Computed values

1. ZrZnGa2 (P4/mmm): hybrid DFT (HSE06) unit cell volume 66.61 Å³, number of formula units Z 1, volume per atom 16.65 Å³
2. orthorhombic CuBa2Tl2O6 (Cmce): PET-MAD-S 1.6 (machine-learned potential) cell volume 704.3 Å³, number of formula units Z 4
3. HfTiRe (P4/nmm): DFT (r2SCAN) unit cell volume 106.3 Å³, number of atoms in the cell 6, volume per atom 17.71 Å³
4. IrTa2 (I4/mmm): AM05 unit-cell volume (Z = 2) 98.81 Å³, volume per atom 16.47 Å³